Formula; Space group; System; Method; Remark; Result
Na2 Sb1 Te4 Tm1; P2/m; -; r²SCAN+rVV10; -; "dNN(Tm–Te) 3.05 Å; dNN(Sb–Te) 3.06 Å; dNN(Na–Te) 3.20 Å"
Ga1 In2 Pt1 Zr4; I4mm; -; hybrid DFT (HSE06); -; calculated band gap 0.0 eV
Ga3 Nd1 Zn1; I-4m2; -; DFT (r2SCAN); -; volume 19 Å³/atom
C10H8N14Zn; P-1; (001)-oriented surface, outermost layer H, subsurface N, from the bulk band edges; hybrid DFT (HSE06); -; surface electron affinity (EA) 2.3 eV
Au6 Ga2 Zn1; C2/m; -; DFT (r2SCAN); -; "unscreened plasma frequency 6.35 eV; √⟨v_F²⟩ 9.95 ×10⁵ m/s; product of resistivity and mean free path 12.6 ×10⁻¹⁶ Ω m²; lowest plasma frequency ωp 5.52 eV; ħω_p (max) 7.40 eV; figure of merit ρλ along the optimal transport axis 9.61 ×10⁻¹⁶ Ω m²"
Pm-3m ZrRu(110) on R-3m LaCuO2(01-12); -; -; r²SCAN+rVV10; this method failed a lab check: work of separation; work of separation 1.82 J m-2
Ca2Pt6Ge; C2/m; -; DFT (r2SCAN); -; "orbital-resolved DOS at EF for Ca 3d (eV⁻¹ per Ca atom) 0.11; orbital-resolved DOS at EF for Pt 5d (eV⁻¹ per Pt atom) 0.30; orbital-resolved DOS at EF for Ge 4s (eV⁻¹ per Ge atom) 0.037; orbital-resolved DOS at EF for Ge 4p (eV⁻¹ per Ge atom) 0.25"
Al1 Ga1 In1 Mn1 O6; Pna21; -; DFT (r2SCAN); -; net magnetic moment μ 0.0 μ_B/atom